Q: What does r2SCAN+rVV10 give for the (112) surface of La2MgSb4 (P-4m2)?
A: The WF is 4.20 eV.

Q: What does vdW-DF2 give for a slab model of the (100) surface of Sc2Ni2In (about 7 Å thick (on the ordered crystal's own axes), with Fe for the outermost Ni)?
A: The WF is 3.09 eV.

Q: What does r2SCAN meta-GGA give for the (110) facet of Y2Au2In (No. 127) (Y termination above Au)?
A: The WF is 3.31 eV.

Task: estimate the r2SCAN+rVV10 result for the (110) facet of antiperovskite Sr3PbO (No. 221) (a half layer of Sr termination above SrPbO).
Answer: WF 1.94 eV

Task: estimate the HSE03 result for a 2D sheet of WOF3.
Answer: WF 5.36 eV

Task: estimate the DFT (PBEsol) result for the (100) facet of LaRu2Si2N (No. 139) (4.1 Å film).
Answer: WF 4.30 eV

Q: What does r2SCAN meta-GGA give for the (310) facet of Ba3TlN (No. 12)?
A: The WF is 2.65 eV.

Task: estimate the r2SCAN meta-GGA result for the (110) facet of CePt4In (No. 216) (CePt2In termination above 2 Pt).
Answer: WF 3.46 eV

Task: estimate the r2SCAN meta-GGA result for the (11-22) facet of Ru2B3 (No. 194).
Answer: WF 4.69 eV

Task: estimate the r2SCAN+rVV10 result for the (0001) facet of ordered TiTe1.5S0.5 (No. 164).
Answer: WF 5.16 eV

Q: What does r2SCAN meta-GGA give for the (10-10) facet of CaZnSi (No. 194) (a half layer of Ca termination above ZnSi)?
A: The WF is 2.13 eV.

Q: What does r2SCAN+D3(BJ) give for a sheet of HfTe (P4/nmm) (3 layers)?
A: The WF is 3.43 eV.

Q: What does r2SCAN meta-GGA give for the (11-22) facet of Er5Pt3 (No. 193)?
A: The WF is 3.27 eV.

Q: What does r2SCAN+rVV10 give for the (110) surface of CuSn2Sb3 (Cc) (ending in Cu over Sb)?
A: The WF is 4.53 eV.

Q: What does r2SCAN+rVV10 give for the (001) facet of TbScTe (No. 129)?
A: The WF is 2.77 eV.

Q: What does r2SCAN meta-GGA give for the (0001) facet of ScRh3Si7 (No. 167) (3 Si termination above Rh3Si)?
A: The WF is 5.02 eV.

Q: What does v2-sregTM give for the (001) facet of CoSe2 (cobalt diselenide) (No. 227) (11.9 Å film)?
A: The WF is 5.33 eV.

Q: What does r2SCAN meta-GGA give for the (10-11) surface of C36 HfZn2 (P63/mmc) (ending in Zn over Hf)?
A: The WF is 3.89 eV.

Task: estimate the DFT (PBEsol) result for the (110) facet of BaY2Ag3 (No. 123) (5.2 Å film).
Answer: WF 2.80 eV

Task: estimate the r2SCAN meta-GGA result for a 2D sheet of InSb2Te4 (No. 166) (1 layer).
Answer: WF 4.62 eV

Task: estimate the r2SCAN meta-GGA result for the (110) facet of Sc4Os3In (No. 65).
Answer: WF 3.70 eV

Task: estimate the r2SCAN+SOC result for the (001) surface of LaRhSn2 (Cmcm) (4.6 Å film).
Answer: WF 3.95 eV

Task: estimate the r2SCAN meta-GGA result for the (101) surface of Sr5Sn3 (I4/mcm) (ending in Sr over Sn).
Answer: WF 3.12 eV

Q: What does r2SCAN meta-GGA give for the (010) facet of MnIrBr6 (No. 12)?
A: The WF is 6.30 eV.